First-principles data

- LiLa2ReO6 (P21/c): DFT-r2SCAN mean Bader basin volume (Li) 3.0 Å³, mean Bader basin volume (La) 17.7 Å³, mean Bader basin volume (Re) 10.0 Å³, mean Bader basin volume (O) 12.8 Å³
- lithium borocarbide (LiBC) (P6$_{3}$/mmc, hexagonal): DFT-r2SCAN mean Bader basin volume (Li) 3.0 Å³, mean Bader basin volume (B) 3.4 Å³, mean Bader basin volume (C) 16.4 Å³
- MgPd$_{5}$ (Cmmm, orthorhombic): DFT-r2SCAN mean Bader basin volume (Mg) 5.3 Å³, mean Bader basin volume (Pd) 17.0 Å³
- C$_{8}$H$_{6}$ClFO$_{3}$ (P2$_{1}$, monoclinic): r2SCAN+rVV10 mean Bader basin volume (C) 9.3 Å³, mean Bader basin volume (H) 4.7 Å³, mean Bader basin volume (O) 16.7 Å³, mean Bader basin volume (Cl) 29.9 Å³, mean Bader basin volume (F) 16.0 Å³
- YPd$_{4}$P$_{2}$ (Cmmm, orthorhombic): DFT-r2SCAN mean Bader basin volume (Y) 14.2 Å³, mean Bader basin volume (Pd) 16.8 Å³, mean Bader basin volume (P) 15.2 Å³
- K$_{2}$TlGdI$_{6}$ (C2, monoclinic): r2SCAN+rVV10 mean Bader basin volume (K) 22.8 Å³, mean Bader basin volume (Tl) 33.5 Å³, mean Bader basin volume (Gd) 18.4 Å³, mean Bader basin volume (I) 56.2 Å³
- ScRhAl (Pnma, orthorhombic): DFT-r2SCAN mean Bader basin volume (Sc) 11.1 Å³, mean Bader basin volume (Rh) 30.4 Å³, mean Bader basin volume (Al) 9.3 Å³
- Tl$_{2}$Fe$_{2}$O$_{7}$ (R$\bar{3}$m, rhombohedral): r2SCAN+U mean Bader basin volume (Tl) 15.0 Å³, mean Bader basin volume (Fe) 7.0 Å³, mean Bader basin volume (O) 11.8 Å³